DFT results

* PtGeS [Pca21]: DFT-r2SCAN volume of the conventional unit cell 205.4 Å³, number of atoms in the cell 12
* Mg2Zn2S3Te [Pmmm]: TM unit cell volume 148.3 Å³, number of formula units Z 1
* MnFeTi<sub>3</sub>O<sub>8</sub> [Cm, monoclinic]: DFT-r2SCAN (remark: not the ground state) cell volume (Z = 2) 288.0 Å³
* Sn<sub>7</sub>Se<sub>5</sub>Te<sub>2</sub> [R-3m, rhombohedral]: DFT-r2SCAN unit cell volume (hexagonal axes) 1203 Å³, number of formula units Z 3
* Sr<sub>7</sub>Bi<sub>3</sub>O<sub>2</sub> [I4/mmm, tetragonal]: r2SCAN+rVV10 volume of the unit cell (24 atoms) 711.8 Å³, volume per atom 29.66 Å³
* SrLaMnNbO<sub>6</sub> [Pc, monoclinic]: DFT-HSE06 unit cell volume (Z = 2) 263.2 Å³
* tetragonal HfO<sub>2</sub>: DFT-PBE volume of the unit cell (6 atoms) 67.96 Å³
* ZrMo<sub>6</sub>P<sub>4</sub> [P-6m2, hexagonal]: DFT-PBEsol unit cell volume 160.1 Å³, number of atoms in the cell 11
* InGa2As3 [P3m1]: PET-MAD-S 1.6+D3(BJ) (machine-learned potential) unit-cell volume 291.7 Å³, number of atoms in the cell 12
* Ti<sub>5</sub>NbAl<sub>2</sub> [I4/mmm, tetragonal]: DFT-r2SCAN volume of the unit cell 270.7 Å³, number of formula units Z 2
* rock-salt MgS: DFT (LDA) conventional cell volume 135.1 Å³, number of formula units Z 4
* TaMnGe [P-62m, hexagonal]: DFT-r2SCAN cell volume 134.5 Å³, number of atoms in the cell 9, volume per atom 14.95 Å³